[r²SCAN] monoclinic Zr₄Hf₂C₃S₃ [C2/c, #15]: unit cell volume = 734.4 Å³, number of formula units Z = 4, volume per atom = 15.30 Å³
[PET-MAD-S 1.6 (machine-learned potential)] Cs2SiCl2F4 [I4/mmm]: cell volume = 409.7 Å³, number of formula units Z = 2, volume per atom = 22.76 Å³
[r²SCAN] ScNi3Ge2 [P63/mmc]: volume of the unit cell (12 atoms) = 166.1 Å³, volume per atom = 13.84 Å³
[r2SCAN+SOC] tetragonal BiSn₃In₂Au₄Sb₂ [I4̄2m, #121]: volume of the conventional unit cell = 615.9 Å³, number of atoms in the cell = 24
[r2SCAN+U] rhombohedral TcMnO₃ [R3̄, #148]: volume of the conventional unit cell (hexagonal axes) = 339.6 Å³, number of formula units Z = 6, volume per atom = 11.32 Å³
[PBE] cubic NiVSi [F4̄3m, #216]: unit cell volume = 164.7 Å³, number of atoms in the cell = 12
[PBEsol] tetragonal InFeGdO₄ [I4mm, #107]: unit cell volume = 171.0 Å³, number of formula units Z = 2
[PBEsol] tetragonal AlAg₂Ru₂As [P4mm, #99]: volume of the conventional unit cell = 97.00 Å³, number of atoms in the cell = 6, volume per atom = 16.17 Å³
[r²SCAN] TiPd3Pt4 [I4/mmm]: conventional cell volume (Z = 2) = 240.5 Å³, volume per atom = 15.03 Å³
[EAM (force field)] Fe2Mo [P63/mmc]: cell volume = 157.7 Å³, number of formula units Z = 4, volume per atom = 13.14 Å³
[SevenNet-0 (machine-learned potential)] orthorhombic In₂TeS [Pmn2₁, #31]: volume of the conventional unit cell = 229.5 Å³, number of formula units Z = 2
[rev-vdW-DF2] monoclinic AlInSe₂ [C2/c, #15]: unit cell volume = 425.2 Å³, number of atoms in the cell = 16